Calculated properties

Compound & Functional & Remark & n-type Schottky barrier [eV] & p-type Schottky barrier [eV] \\
\hline
orthorhombic Ni₂Ge(001)/Ruddlesden-Popper Ba₂ZrS₄(001) stack & r2SCAN+rVV10 with HSE06 band edges & this method failed a lab check: a barrier's change between two metals on one substrate & -0.55 & 1.92 \\